Crystal & Space group & Method & Remark & Result \\
\hline
Sn2ZrTiO6 & Pmm2 & MACE-MPA-0 (machine-learned potential) & - & volume of the conventional unit cell 150.2 Å³; number of formula units Z 1; volume per atom 15.02 Å³ \\
NiCu3 & Pm-3m & PBE & - & unit-cell volume (4 atoms) 46.56 Å³; volume per atom 11.64 Å³ \\
TiNb5Ge2 & Amm2 & HSE12s & - & unit cell volume 266.8 Å³; number of atoms in the cell 16; volume per atom 16.68 Å³ \\
CaMgRh2N2 & P4/mmm & HSE06 & - & cell volume V 87.40 Å³; number of atoms in the cell 6 \\
ZnIn2SnP4 & I-42m & r2SCAN+rVV10 & - & volume of the conventional unit cell (16 atoms) 382.4 Å³; volume per atom 23.90 Å³ \\
HfV2H4 & I41/a & BLYP & - & volume of the conventional unit cell (28 atoms) 238.7 Å³; volume per atom 8.526 Å³ \\
CoNi5Al2 & I4/mmm & HSE06 & doubtful & volume of the conventional unit cell 182.2 Å³; number of atoms in the cell 16 \\
Sb2Se & P4/nmm & PBE+D3(BJ) & - & cell volume 152.3 Å³; number of formula units Z 2 \\